First-principles data

According to r2SCAN with HSE06 band edges, Cr on Ge's site in α-cristobalite GeO2 (P41212) (in the growth that favours it most) has a defect formation energy of the +2 charge state for E$_{F}$ at the valence band edge of -2.32 eV and a defect formation energy of the -1 charge state for E$_{F}$ at the valence band edge of 6.02 eV.
At the r²SCAN level, orthorhombic YZr$_{2}$As$_{3}$ (Immm) shows an yttrium electric field gradient (V$_{zz}$) of -2.51 ×10²¹ V/m², an Y-site field-gradient asymmetry parameter of 0.35, a zirconium electric field gradient (V$_{zz}$) of 1.57 ×10²¹ V/m², a Zr-site field-gradient asymmetry parameter of 0.52, a modulus of the zirconium nuclear quadrupole coupling e²Qq/h of 6.66 MHz and a frequency of the uppermost Zr NQR line of 1.91 MHz.